Simulation summary

According to r²SCAN + spin-orbit coupling, monoclinic Pb2As3O6Br (space group P2_1/m) has a spin splitting ΔEVB of 0.00 meV, a valence-band spin-splitting constant of 0.00 eV Å, a conduction band spin-splitting energy of 0.00 meV and a coefficient α of the linear-in-k spin splitting in the conduction band of 0.00 eV Å.

According to r²SCAN+rVV10, orthorhombic NbIrS4 (niobium iridium sulfide) (space group Pmn2_1) (at 300 K) has a force from third-order IFCs as % of that from second-order IFCs at classical thermal displacements of 14, a Γ_4ph as a percentage of Γ_total for heat-carrying phonons of 3 and a 100 × κC/(κP + κC) of 1.

According to r²SCAN+U, tetragonal CaMgMnCl6 (calcium magnesium manganese chloride) (space group P4_2nm) has a magnetic moment per atom of 0.00 Bohr magnetons per atom.

At the r²SCAN+rVV10 level, monoclinic C3H5AgOS2 (space group P2_1/c) shows a vertical distance between the top and bottom atoms of a layer of 12.33 Å, a layer-to-layer distance in the crystal of 11.88 Å and a d_min (interlayer, atom to atom) of 2.10 Å.

According to DFT-r2SCAN, triclinic Lu5Y11O24 (lutetium yttrium oxide) (space group P1) has a high-frequency dielectric constant ε∞ of 3.79, a lattice contribution to the permittivity ε_latt of 9.01, a real part of the refractive index of 1.95, a birefringence magnitude of 0.003, a reflectivity below the band gap of 0.103 and an electronic polarizability αe of 67.1 Å³ per formula unit.

According to DFT-r2SCAN, rhombohedral Zr-V-Ni compound Zr2V3Ni (space group R-3m) (remark: With all its spins parallel, the crystal lies 1.5 meV per spin above this order in r2SCAN, which is far less than in the model. So its spins don't follow the model, and none of these values can be relied on) has a ⟨μ_spin(V)⟩ including induced moments of 0.41 Bohr magnetons.

According to DFT-r2SCAN, cubic Ca-Y-Pt compound CaYPt4 (space group F-43m) has a principal component of the electric field gradient at the calcium site of 0.00 ×10²¹ V/m² and a principal component of the electric field gradient at the yttrium site of 0.00 ×10²¹ V/m².

At the RPA@r²SCAN level, monoclinic Nb-V-Mo compound Nb2VMo (space group C2) (remark: doubtful: it includes the strain energy of another functional's geometry) shows a mixing energy relative to V3Mo and Nb3Mo in the Immm structure of 29.11 meV per atom.

At the DFT-r2SCAN level, orthorhombic ZnGaON (space group Pca2_1) shows a formation energy from the elements of -1.14 eV/atom.

At the DFT-r2SCAN level, tetragonal Zr-Ag-Zn compound Zr4AgZn3 (space group P4/mmm) shows a rigidity modulus of 24.9 GPa, an E-modulus of 69.7 GPa, a Poisson's coefficient ν of 0.40, a crystal density of 7.36 g/cm3, a bulk modulus B of 113 GPa and a universal elastic anisotropy index of 6.2.

At the r²SCAN+U level, NiVO4 (space group C2/m) (at 300 K) shows a median group speed of heat-carrying modes in the direction of poorest heat conduction of 2.1 km/s and a median phonon lifetime (heat-carrying modes, minimum-κ direction) of 13 ps.

At the DFT-r2SCAN level, YNi4Ge2 (space group P42/mnm) shows an incompressibility of 155 GPa.